Computed values

[DFT-PBEsol] monoclinic ScY4LaO9 (Cm, no. 8): volume = 13.5 A^3/atom
[MACE-MPA-0 (machine-learned potential)] tetragonal ZnIr3Cr2 (P4/mmm, no. 123): ΔE_f = -0.21 eV/atom